When tetragonal Y4Co2Ni6SiGe7 [#121] is calculated with PET-OMat-S (machine-learned potential), the unit-cell volume is 632.9 Å³, the number of formula units Z is 2 and the volume per atom is 15.82 Å³.